Simulation summary

[DFT-PBEsol] BaAl2TiO6 (P4/mmm): volume of the unit cell = 102.1 Å³, number of formula units Z = 1
[DFT (r2SCAN)] Ca4PtPb3 (P4/mmm): cell volume V (8 atoms) = 217.5 Å³